InGaAl2P4 (#6) | GGA-PBE | cell volume 177.3 Å³ | number of atoms in the cell 8
Ca2Cu2Zn15 (#166) | r2SCAN+rVV10 | cell volume (hexagonal axes, Z = 3) 870.4 Å³
Au3Ag2 (#12) | GGA-PBEsol | cell volume (10 atoms) 168.4 Å³
NbW2MoSe8 (Imm2) | rev-vdW-DF2 | cell volume (Z = 2) 499.8 Å³
In4AlAsSb4 (#119) | HSE | cell volume 649.3 Å³ | number of formula units Z 2
LiICl2 (P63/mmc) | GGA-PBEsol | cell volume (Z = 2) 210.9 Å³ | volume per atom 26.36 Å³
AgAl (#187) | GGA-PBEsol | cell volume 32.35 Å³ | number of formula units Z 1 | volume per atom 16.17 Å³
AlBN2 (Amm2) | rev-vdW-DF2 | cell volume (Z = 2) 85.74 Å³
BaSeAs2O8 (#12) | SevenNet-0 (machine-learned potential) | cell volume 377.7 Å³ | number of formula units Z 2
CaSb2Te4 (#160) | r²SCAN | cell volume (hexagonal axes, Z = 3) 688.8 Å³
Li4AlGa3C4 (#215) | PET-OMAD-S (machine-learned potential) | cell volume 119.7 Å³ | number of formula units Z 1
Ti4InGe7 (#119) | r²SCAN | cell volume 398.2 Å³ | number of formula units Z 2
B4N3As (#156) | GFN1-xTB (tight binding) | cell volume (Z = 1) 61.97 Å³
TaNb3Ti2C6 (#12) | GGA-PBEsol | cell volume 255.6 Å³ | number of formula units Z 2
RbNdTc2O6 (#146) | r²SCAN | cell volume (hexagonal axes, Z = 3) 374.1 Å³ | volume per atom 12.47 Å³
Cd6InSb (#139) | HSE | cell volume 388.2 Å³ | number of formula units Z 2 | volume per atom 24.26 Å³